Computed values

At the r2SCAN meta-GGA level, SrMg3Zn2 (P6/mmm) shows a volume of 23.7 Å³ per atom. At the full matrix elements in PBEsol, on HSE06's bands level, β-GaN shows a full-matrix-element hole mobility of 98 cm² V⁻¹ s⁻¹. At the r2SCAN+rVV10 level, Ge1 La3 P1 (Pmmn) shows a volume dependence of the magnetic moment, ∂ln m/∂ln V of 1.89 and an inverse volume compressibility of 59.7 GPa. According to r2SCAN meta-GGA, Ca2UO5 (P21/c) has a volume of 14.6 Å³ per atom. According to r2SCAN meta-GGA, CoPd (Cmcm) has a formation energy E$_{f}$ of the most favorable swap defect between two different elements of 0.16 eV. At the r2SCAN meta-GGA level, 1212-type TlSr$_{2}$CaCu$_{2}$O$_{7}$(102) surface shows a specific surface energy of 1.13 J/m². According to HISS, Cd2 S2 Se1 Sn1(11$\bar{2}$0) surface (P3m1) (film 9.9 angstroms in thickness) has a valence band maximum below the vacuum level of 5.12 eV. According to r2SCAN meta-GGA, TlFe2S3 (P21/m) has a magnetic moment per atom of 0.00 Bohr magnetons per atom. According to r2SCAN+rVV10, B1 Rb3 S11 Ta2 (Cc) has a volume of 25.6 Å³ per atom. At the r2SCAN+rVV10 with HSE06 band edges level, Sr$_{3}$SiO$_{5}$(110) (P4/ncc) contacted by Mo$_{5}$Ge$_{3}$(101) (I4/mcm) (remark: this method failed a lab check: a barrier's change between two metals on one substrate) shows an n-type Schottky barrier height of 3.28 eV and a p-type Schottky barrier height of 2.33 eV. According to HSE06 with spin–orbit coupling, holes in the valence band of P1 Rh1 S4 (P$\bar{1}$) has a maximum power factor per unit relaxation time (PF/τ) at 300 K of 18 ×10¹⁰ W/(m K² s), a maximum power factor per unit relaxation time (PF/τ) at 600 K of 34 ×10¹⁰ W/(m K² s) and a maximum power factor per unit relaxation time (PF/τ) at 900 K of 42 ×10¹⁰ W/(m K² s). At the r2SCAN+U level, Cr1 O6 Pb1 Sb1 (P$\bar{3}$1c) shows a V$_{zz}$(Sb) of 4.37 ×10²¹ V/m², a η$_{Q}$(Sb) of 0.01, a modulus of the antimony nuclear quadrupole coupling e²Qq/h of 57.4 MHz, a position of the highest-frequency peak in the antimony NQR spectrum of 17.2 MHz, a V$_{zz}$(O) of -11.0 ×10²¹ V/m² and a η$_{Q}$(O) of 0.73. According to r2SCAN meta-GGA, Zr3Cu4Zn2 (P-3m1) has a mean Bader effective charge Q$_{B}$ of Zr of 1.34 e, a mean Bader effective charge Q$_{B}$ of Cu of -0.83 e and a mean Bader effective charge Q$_{B}$ of Zn of -0.34 e. At the r2SCAN meta-GGA level, Ca4 O6 Pt1 (R$\bar{3}$c) shows an incompressibility of 120 GPa. At the r2SCAN+rVV10 level, C$_{18}$H$_{12}$B$_{2}$O$_{4}$ (P2$_{1}$2$_{1}$2) shows an energy above the convex hull of 252 meV/atom, an energy of cohesion of 5.59 eV atom⁻¹ and a theoretical density of 1.50 g/cm³. According to r2SCAN meta-GGA, Sr2Zn2AsP2 (C2/m) has a ratio of bulk modulus to shear modulus of 1.45, a longitudinal sound velocity of 4.95 km/s, a transverse speed of sound of 2.97 km/s, an average sound velocity of 3.28 km/s, a Θ$_{D}$ of 345 K and a lower limit of lattice thermal conductivity of 0.76 W m-1 K-1.